Simulation summary

Fe<sub>2</sub>Ni<sub>3</sub>Pt<sub>2</sub> (C2/m, monoclinic) by r2SCAN → density of states at the Fermi level 0.89 per eV per atom
LaCuSi<sub>3</sub> (I4mm, tetragonal) by r2SCAN → density of states at the Fermi level 0.39 per eV per atom
La<sub>2</sub>Pd<sub>5</sub>Ag (I4/mmm, tetragonal) by r2SCAN → density of states at the Fermi level 0.15 per eV per atom
MnCuSb<sub>2</sub> (P-3m1, trigonal) by r2SCAN → density of states at the Fermi level 0.40 per eV per atom
Mg<sub>4</sub>AgAu<sub>15</sub> (P4/mmm, tetragonal) by r2SCAN → density of states at the Fermi level 0.27 per eV per atom
Zr<sub>2</sub>AgIn<sub>2</sub> (C2/m, monoclinic) by r2SCAN → density of states at the Fermi level 0.57 per eV per atom
Ba<sub>2</sub>Ag<sub>2</sub>Zn<sub>3</sub> (C2/m, monoclinic) by r2SCAN → density of states at the Fermi level 0.61 per eV per atom
Rb2SnBi (Pbcm) by r2SCAN+rVV10 → density of states at the Fermi level 0.20 per eV per atom
Pt2CuB (Cmcm) by r2SCAN → density of states at the Fermi level 0.25 per eV per atom
Sn2Se3 (R-3c) by r2SCAN+rVV10 → density of states at the Fermi level 0.56 per eV per atom
CuP (Cmcm, orthorhombic) by r2SCAN → density of states at the Fermi level 0.29 per eV per atom
L10 PdHg by r2SCAN → density of states at the Fermi level 0.25 per eV per atom
Nb<sub>3</sub>Ir<sub>2</sub>In<sub>3</sub> (P-62m, hexagonal) by r2SCAN → density of states at the Fermi level 0.53 per eV per atom
Co<sub>2</sub>FeGe (P4/mmm, tetragonal) by r2SCAN → density of states at the Fermi level 0.24 per eV per atom
Na<sub>3</sub>Ni<sub>2</sub>PtO<sub>6</sub> (C2/m, monoclinic) by r2SCAN+U → density of states at the Fermi level 0.55 per eV per atom
Mg<sub>5</sub>Rh<sub>3</sub> (I4/mmm, tetragonal) by r2SCAN → density of states at the Fermi level 0.29 per eV per atom
Zr5Sn3P (P63/mcm) by r2SCAN → density of states at the Fermi level 0.42 per eV per atom
CuAu<sub>12</sub>Zn<sub>3</sub> (P4/mmm, tetragonal) by r2SCAN → density of states at the Fermi level 0.31 per eV per atom
SrHfBi<sub>3</sub> (Pbcm, orthorhombic) by r2SCAN+rVV10 → density of states at the Fermi level 0.51 per eV per atom
Y6PtSe2S3 (C2/m) by r2SCAN → density of states at the Fermi level 0.46 per eV per atom
Sc<sub>3</sub>TiSb<sub>4</sub> (Cmmm, orthorhombic) by r2SCAN → density of states at the Fermi level 0.27 per eV per atom
Heusler Ni<sub>2</sub>ZrIn by r2SCAN → density of states at the Fermi level 0.80 per eV per atom
Ba<sub>2</sub>ZnSn (P2<sub>1</sub>/m, monoclinic) by r2SCAN → density of states at the Fermi level 0.16 per eV per atom
Mg<sub>2</sub>RhPt (Fm-3m, cubic) by r2SCAN → density of states at the Fermi level 0.33 per eV per atom
VRhAl<sub>5</sub> (P4/mmm, tetragonal) by r2SCAN → density of states at the Fermi level 0.38 per eV per atom
Sc<sub>4</sub>Zn<sub>3</sub>Sn (R-3m, rhombohedral) by r2SCAN → density of states at the Fermi level 0.67 per eV per atom
D022 HfGa<sub>3</sub> by r2SCAN → density of states at the Fermi level 0.24 per eV per atom
Ca<sub>2</sub>Zn<sub>5</sub>Al<sub>3</sub> (Ibam, orthorhombic) by r2SCAN → density of states at the Fermi level 0.36 per eV per atom
YZnSi (I4<sub>1</sub>md, tetragonal) by r2SCAN → density of states at the Fermi level 0.38 per eV per atom
CaMgAu (Pnma, orthorhombic) by r2SCAN → density of states at the Fermi level 0.47 per eV per atom
HfTi3Bi (C2/m) by r2SCAN → density of states at the Fermi level 0.48 per eV per atom
Fe<sub>3</sub>Ni<sub>4</sub>Rh (Pmma, orthorhombic) by r2SCAN → density of states at the Fermi level 0.66 per eV per atom